Simulation summary

Formula & Symmetry & Case & Theory & Remark & Result \\
\hline
Al2SrSiO3N2 & P212121, orthorhombic & - & r2SCAN + SOC & - & r2SCAN-calculated gap including spin-orbit effects 4.46 eV \\
InSb3S6 & P21/m, monoclinic & 121Sb nuclear gamma resonance (NGR) spectrum & r2SCAN+rVV10 & - & site-averaged isomer shift δIS (rel. to InSb) -6.21 mm/s \\
CoNa2GeO4 & Pc, monoclinic & - & r2SCAN+U & - & shear elastic modulus 27.1 GPa; E 72.7 GPa; negative ratio of transverse to axial strain 0.34; D_calc 3.75 g/cm³; bulk modulus (K) 74.4 GPa; universal elastic anisotropy (AU) 0.93 \\
Ca4MgIn3 & R-3m & - & r2SCAN & - & bulk resistivity times mean free path along the axis where the product is largest 18.9 ×10⁻¹⁶ Ω m² \\
LaCuOTe (lanthanum copper oxytelluride) & P4/nmm, tetragonal & - & r2SCAN & - & energy above hull (E_hull) 9 meV atom⁻¹; cohesive energy per atom 5.32 eV/atom; D_calc 7.02 g/cm³; formation enthalpy with spin-orbit coupling -2.078 eV/atom \\
GaScLa2O6 & P21/c, monoclinic & 600 K & r2SCAN & - & lattice thermal conductivity κL 2.6 W/(m·K); isotopically pure lattice thermal conductivity 2.6 W/(m·K); κ_lat (grain size 100 nm) 2.1 W/(m·K); lattice thermal diffusivity αL 0.83 mm²/s; isochoric volumetric heat capacity 3.11 MJ/(m³ K); heat-capacity-weighted phonon–phonon linewidth in per cent of frequency 6.2 \\
Ti2O3F & Pmn21 & - & r2SCAN+U & - & EFG Vzz (F) -6.65 ×10²¹ V/m²; ηQ(F) 0.88 \\
Y2Se2S & Immm, orthorhombic & temperature: 300, mass of: S, mass: 127.6 & Boltzmann equation in r2SCAN, with S's mass set to 127.6 & - & average lattice thermal conductivity at room temperature (BTE, r2SCAN) with the atomic mass of one element changed 6.89 W/(m·K); r2SCAN Boltzmann-transport lattice thermal conductivity κl along the best-conducting direction at room temperature after mass substitution on one element 9.15 W/(m·K); κ_lat along the lowest-conductivity axis (T = 300 K, BTE, r²SCAN, mass of one atomic species changed) 3.92 W/(m·K); lattice thermal conductivity anisotropy κ_max/κ_min at room temperature with one element's mass changed (BTE, r2SCAN) 2.34; mean phonon thermal conductivity of the isotopically pure crystal at room temperature from the Boltzmann transport equation in r2SCAN, with the mass of one element altered 7.00 W/(m·K); mean relative phonon linewidth at room temperature (BTE, r2SCAN, one element's mass changed) 1.15 % \\
crystalline Ru3Sc on amorphous Al2O3 with 7 O/nm² between them & - & - & r2SCAN & a learned potential made the glass & Φm of the separated electrode 3.450 eV; W_sep (unrelaxed) 3.089 J/m2 \\
LaNi9Si3 & C2/m & - & r2SCAN & - & La 5d orbital occupancy per atom 2.6; EF-referenced center of mass of the occupied La 5d partial DOS -3.29 eV; La 4f orbital occupancy per atom 0.3; EF-referenced center of mass of the occupied La 4f partial DOS -2.09 eV; Ni 3d orbital occupancy per atom 8.9; EF-referenced center of mass of the occupied Ni 3d partial DOS -2.03 eV \\
Nb3Ta13 & Amm2, orthorhombic & neutral vacant Ta site (site 2 of 7), 32-site supercell & r2SCAN+SOC & doubtful & average DOS within approximately ±0.4 eV of the Fermi level 1.183 states/eV per atom \\
1L-antimonene in contact with WSi2 (110) & - & - & r2SCAN+rVV10 & the sheet didn't stay whole & Wad (unrelaxed) 1.773 J/m2; equilibrium interlayer distance deq 2.599 Å; WF of the contact 4.275 eV \\
MnSrBaSe3 & Pnma, orthorhombic & - & r2SCAN+rVV10 & - & magnetic moment per atom 0.0 μB per atom \\
Na3OCl (100) covered by hexagonal CdS (11-20) & - & - & r2SCAN+rVV10 & - & work per unit area to separate the interface into two free surfaces 0.798 J/m2; minimum distance across the interface d_min 2.19 Å; interface dipole 1.67 eV \\
SnCr4S8 & F-43m, cubic & - & r2SCAN & - & average phonon frequency of the Cr atoms 229 1/cm; average phonon frequency of the Sn atoms 146 1/cm; average phonon frequency of the S atoms 264 1/cm \\
Hg2PdCs2H4 & I4/mmm, tetragonal & - & r2SCAN & - & electron effective mass m* 0.15 m_0 \\